DFT results

## Ba2MgPd (R3m)
r²SCAN+rVV10 results
bulk modulus: 16 GPa

## Hf2ZrS5Se (Cm)
BEEF-vdW results
hole mass (harmonic mean over directions): 0.368 m_e